Simulation summary

formula & symmetry & system & functional & result \\
\hline
beta-cristobalite SiO2 & I-42d & +0.8% biaxial strain in the (001) plane & MS2 & elastic strain energy 0.050 meV atom⁻¹; average in-plane stress (σxx + σyy)/2 (tensile > 0) 0.337 GPa \\
SnGe5S2Te4 & Cm, monoclinic & - & PBEsol & lowest optical phonon frequency at Γ (imaginary shown as negative) 43.41 cm⁻¹ \\